* Na3NbO4 (sodium niobium oxide) [Pmn2_1, orthorhombic]: r²SCAN magnetization M 0.00 μB/atom
* Nb9C8S2 [R-3m, rhombohedral]: GGA-PBE magnetization M 0.00 μB/atom
* Na2Zn2AsP [P4mm, tetragonal]: r²SCAN magnetization M 0.00 μB/atom
* BaWO4 (barium tungsten oxide) [Cmcm, orthorhombic]: r²SCAN magnetization M 0.00 μB/atom